rhombohedral HfTiSi<sub>2</sub> in R-3m / r²SCAN / unit cell volume (hexagonal axes, 12 atoms): 212.8 Å³
Hf9W4Co in P63/mmc / r²SCAN / cell volume V: 549.1 Å³ / number of atoms in the cell: 28
CaY2S3O in Cm / DFT-LDA / volume of the unit cell (14 atoms): 300.6 Å³
rhombohedral Mg<sub>2</sub>Hg<sub>2</sub>S<sub>3</sub>Se in R3m / GGA-PBEsol / unit cell volume (hexagonal axes): 593.7 Å³ / number of formula units Z: 3
monoclinic K<sub>2</sub>Mn<sub>2</sub>O<sub>3</sub>F<sub>2</sub> in C2/m / PBE+U / cell volume (Z = 4): 667.1 Å³
orthorhombic BiSbTe<sub>3</sub> in Immm / GGA-PBE / volume of the unit cell: 663.2 Å³ / number of atoms in the cell: 20
A15 Nb<sub>3</sub>Ir / optB86b-vdW / unit cell volume (Z = 2): 135.6 Å³ / volume per atom: 16.95 Å³
LaBiPdS5 in Pmc21 / r²SCAN+rVV10 / volume of the unit cell (16 atoms): 335.8 Å³
rock-salt TiN in Fm-3m / r²SCAN / unit cell volume: 76.20 Å³ / number of atoms in the cell: 8
monoclinic Rb<sub>3</sub>Nb<sub>2</sub>AsSe<sub>11</sub> in Cc / GGA-PBEsol / unit-cell volume: 1953 Å³ / number of atoms in the cell: 68
cubic calcium nitride / r²SCAN / cell volume: 1482 Å³ / number of formula units Z: 16
Ca2Cu3 in Immm / GGA-PBEsol / unit-cell volume: 192.3 Å³ / number of formula units Z: 2
C15 ZrCo<sub>2</sub> / PET-OMATPES (a learned potential that was trained on r²SCAN), at its own relaxed structure and not DFT's / cell volume (Z = 8): 335.0 Å³
tetragonal Hf<sub>2</sub>Au in I4/mmm / PBE+D3 / unit cell volume: 120.1 Å³ / number of formula units Z: 2 / volume per atom: 20.02 Å³
rhombohedral HgCd<sub>4</sub>SeTe<sub>4</sub> in R3m / r²SCAN50 / volume of the unit cell (hexagonal axes): 990.5 Å³ / number of atoms in the cell: 30
monoclinic ZnIn<sub>4</sub>GeN<sub>6</sub> in Cm / GGA-PBE / cell volume V: 349.0 Å³ / number of formula units Z: 2
monoclinic LiCd<sub>5</sub>InS<sub>7</sub> in Pm / HSE06+D3 / unit cell volume (28 atoms): 654.1 Å³
orthorhombic InAl<sub>2</sub>B<sub>2</sub>As<sub>5</sub> in Imm2 / r²SCAN / cell volume V: 394.8 Å³ / number of atoms in the cell: 20 / volume per atom: 19.74 Å³
trigonal Mg<sub>3</sub>Cd<sub>3</sub>TeS<sub>5</sub> in P31m / PET-MAD-S 1.6+D3(BJ) (machine-learned potential) / unit cell volume: 300.5 Å³ / number of atoms in the cell: 12
hexagonal Zr<sub>3</sub>Sn in P6<sub>3</sub>/mmc / CHGNet 0.3.0 (machine-learned potential) / conventional cell volume: 179.5 Å³ / number of atoms in the cell: 8
monoclinic Tl<sub>2</sub>Te<sub>5</sub> in C2/m / PET-MAD-S 1.6 (machine-learned potential) / cell volume (Z = 2): 504.1 Å³
hexagonal Eu<sub>2</sub>Cu<sub>2</sub>SiGe in P-6m2 / mBEEF / conventional cell volume: 127.0 Å³ / number of atoms in the cell: 6
rock-salt indium nitride in Fm-3m / GGA-PBE / cell volume V (8 atoms): 104.4 Å³ / volume per atom: 13.05 Å³
monoclinic Cs<sub>2</sub>Si<sub>2</sub>Te<sub>5</sub> in C2/c / r²SCAN+rVV10 / unit cell volume: 2956 Å³ / number of formula units Z: 8